Simulation summary

SevenNet-l3i5 (machine-learned potential) run on K6B2AsP3 in P1, no. 1 finished: cell volume V = 366.0 Å³, number of atoms in the cell = 12, volume per atom = 30.50 Å³
LAK run on CoSb3 in Im-3 finished: cell volume V = 791.7 Å³, number of formula units Z = 8
DFT-r2SCAN run on Fe4CoAl in P4/mmm, no. 123 finished: cell volume V = 71.28 Å³, number of atoms in the cell = 6
EAM (force field) run on NiPtCu6 in P4/mmm, no. 123 finished: volume of the unit cell (Z = 1) = 92.76 Å³, volume per atom = 11.59 Å³
r2SCAN+rVV10 run on Cs3RbZn2Cl8 in P-3m1, no. 164 finished: unit cell volume = 472.4 Å³, number of formula units Z = 1
r2SCAN+D3(BJ) run on CH3PbNO in Pnma, no. 62 finished: volume of the conventional unit cell (28 atoms) = 391.6 Å³
r2SCAN-L run on Ag3Sn in Imm2, no. 44 finished: unit-cell volume = 155.4 Å³, number of formula units Z = 2
DFT-r2SCAN run on NbV2Sn in P4/mmm, no. 123 finished: unit cell volume = 67.84 Å³, number of atoms in the cell = 4
r2SCAN+rVV10 run on BaSnS2 in P21/c, no. 14 finished: unit cell volume = 450.6 Å³, number of atoms in the cell = 16
revPBE+D3 run on RbBa2P5O15 in Pc finished: unit cell volume (46 atoms) = 705.2 Å³
r2SCANh run on Ba4Ni3O9 in P321 finished: cell volume V = 675.8 Å³, number of formula units Z = 3
DFT-r2SCAN run on CoGa35N36 in P3m1, no. 156 finished: volume of the unit cell = 818.6 Å³, number of formula units Z = 1
DFT-PBEsol run on CsVI6 in F-43m, no. 216 finished: cell volume V = 1306 Å³, number of atoms in the cell = 32
SevenNet-l3i5 (machine-learned potential) run on zinc-blende copper(I) fluoride finished: volume of the conventional unit cell (8 atoms) = 112.4 Å³, volume per atom = 14.05 Å³
DFT-r2SCAN run on Mg4CdSe5 in R3m, no. 160 finished: cell volume V (hexagonal axes) = 802.0 Å³, number of formula units Z = 3
r2SCAN0 run on BaSi(PO4)2 in C2/m, no. 12 finished: volume of the conventional unit cell (24 atoms) = 296.2 Å³
B3LYP run on dimorphite (tetraarsenic trisulfide) (remark: it relaxed far from the starting structure) finished: cell volume V = 1831 Å³, number of formula units Z = 4, volume per atom = 65.38 Å³
PET-OMat-S+D3(BJ) (machine-learned potential) run on Cd3Be2S4Te in R3m, no. 160 finished: unit cell volume (hexagonal axes) = 662.9 Å³, number of formula units Z = 3, volume per atom = 22.10 Å³
DFT-r2SCAN run on DyPtAs in P63/mmc finished: conventional cell volume = 240.1 Å³, number of formula units Z = 4, volume per atom = 20.01 Å³
optPBE-vdW run on YPdGa6 in P4/mmm, no. 123 finished: unit-cell volume = 153.4 Å³, number of formula units Z = 1
CHGNet 0.3.0 (machine-learned potential) run on WIrO4 in P-421m, no. 113 finished: unit cell volume (Z = 2) = 138.9 Å³
DFT-r2SCAN run on NaGaH3 in P21/c, no. 14 finished: unit cell volume = 283.6 Å³, number of atoms in the cell = 20
DFT-r2SCAN run on Nb2Fe3Ir in P63/mmc, no. 194 finished: volume of the unit cell = 171.5 Å³, number of formula units Z = 2
DFT-r2SCAN run on HfFe5 in F-43m finished: unit-cell volume = 319.8 Å³, number of atoms in the cell = 24
r2SCAN+rVV10 run on Ba3Pd in Cmcm, no. 63 finished: conventional cell volume = 717.0 Å³, number of formula units Z = 4, volume per atom = 44.81 Å³
DFT (LDA) run on BiSbSe3 in Pnma, no. 62 finished: unit-cell volume = 532.4 Å³, number of atoms in the cell = 20, volume per atom = 26.62 Å³
DFT-HSE06 run on Fr2Zn3S4 in Ibam finished: unit cell volume (Z = 4) = 971.3 Å³
AM05 run on CaMgO2 in P4/nmm finished: unit cell volume = 101.9 Å³, number of atoms in the cell = 8
MACE-MPA-0 (machine-learned potential) run on In3Ga2AlSb6 in Cm, no. 8 finished: conventional cell volume = 788.2 Å³, number of formula units Z = 2
r2SCAN+D3(BJ) run on anti-K2NiF4-type Ca4P2O finished: unit cell volume (14 atoms) = 299.4 Å³
r2SCAN+rVV10 run on KLaOs4P4 in Cmmm, no. 65 finished: conventional cell volume = 367.2 Å³, number of atoms in the cell = 20
DFT (LDA) run on InGaSe2 in R3m finished: unit cell volume (hexagonal axes) = 305.1 Å³, number of formula units Z = 3, volume per atom = 25.43 Å³